Simulation summary

With r²SCAN, we obtain for tetragonal Fe2Rh5Pd [#139] a width of hyperbolic range of 0.00 eV and a mean interband ε2 from 800 to 2500 nm of 68.

With r²SCAN, we obtain for tetragonal YSc4Pd5 [#123] a width of hyperbolic range of 0.00 eV and a mean interband ε2 from 800 to 2500 nm of 23.

Calculations on orthorhombic Sr2Au3Ge [#25] with r²SCAN yield a width of hyperbolic range of 0.33 eV and a mean interband ε2 from 800 to 2500 nm of 20.

Calculations on V3CoNi4 [I4/mmm] with r²SCAN yield a width of hyperbolic range of 0.00 eV and a mean interband ε2 from 800 to 2500 nm of 54.

With r²SCAN, we obtain for monoclinic Ni8In2Sb [#12] a width of hyperbolic range of 0.00 eV and a mean interband ε2 from 800 to 2500 nm of 34.

Calculations on tetragonal NiPdCuAl [#119] with r²SCAN yield a width of hyperbolic range of 0.00 eV and a mean interband ε2 from 800 to 2500 nm of 21.

With r²SCAN, we obtain for tetragonal La2RhCu3Sb4 [#115] a width of hyperbolic range of 0.00 eV and a mean interband ε2 from 800 to 2500 nm of 32.

With r²SCAN, we obtain for tetragonal Sc5RhCu4 [#123] a width of hyperbolic range of 0.00 eV and a mean interband ε2 from 800 to 2500 nm of 22.

Calculations on Zr2Pt2Ga [C2/c] with r²SCAN yield a width of hyperbolic range of 0.00 eV and a mean interband ε2 from 800 to 2500 nm of 42.

With r²SCAN, we obtain for Zr8C4O3 [C2/m] a width of hyperbolic range of 0.00 eV and a mean interband ε2 from 800 to 2500 nm of 35.

With r²SCAN, we obtain for tetragonal CaAuGa5 [#123] a width of hyperbolic range of 0.00 eV and a mean interband ε2 from 800 to 2500 nm of 46.

With r²SCAN, we obtain for ZrTiRh [P4/nmm] a width of hyperbolic range of 0.00 eV and a mean interband ε2 from 800 to 2500 nm of 48.

Calculations on SrMg8Zn4 [I4/mmm] with r²SCAN yield a width of hyperbolic range of 0.00 eV and a mean interband ε2 from 800 to 2500 nm of 61.

Calculations on Ba2Pt4Ga3Si [P-4m2] with r²SCAN yield a width of hyperbolic range of 0.00 eV and a mean interband ε2 from 800 to 2500 nm of 36.

With r²SCAN, we obtain for orthorhombic Ni2InTe [#57] a width of hyperbolic range of 0.00 eV and a mean interband ε2 from 800 to 2500 nm of 35.

With r²SCAN, we obtain for hexagonal YZr2Zn6 [#191] a width of hyperbolic range of 0.00 eV and a mean interband ε2 from 800 to 2500 nm of 28.

Calculations on SrRhPtGa2 [I-4m2] with r²SCAN yield a width of hyperbolic range of 0.00 eV and a mean interband ε2 from 800 to 2500 nm of 27.

Calculations on Ca3PdAl3 [C2/m] with r²SCAN yield a width of hyperbolic range of 0.00 eV and a mean interband ε2 from 800 to 2500 nm of 34.

With r²SCAN, we obtain for trigonal Pt3Al2 [#164] a width of hyperbolic range of 0.00 eV and a mean interband ε2 from 800 to 2500 nm of 30.

With r²SCAN, we obtain for monoclinic Pd4GaBi5 [#12] a width of hyperbolic range of 0.00 eV and a mean interband ε2 from 800 to 2500 nm of 44.

With r²SCAN, we obtain for tetragonal Y2Rh4GaSi3 [#115] a width of hyperbolic range of 0.00 eV and a mean interband ε2 from 800 to 2500 nm of 40.

Calculations on orthorhombic CaCu3Al5 [#63] with r²SCAN yield a width of hyperbolic range of 0.00 eV and a mean interband ε2 from 800 to 2500 nm of 41.

Calculations on tetragonal ZrNb2Al [#123] with r²SCAN yield a width of hyperbolic range of 0.00 eV and a mean interband ε2 from 800 to 2500 nm of 43.

Calculations on monoclinic ScPd2Cu3 [#15] with r²SCAN yield a width of hyperbolic range of 0.00 eV and a mean interband ε2 from 800 to 2500 nm of 39.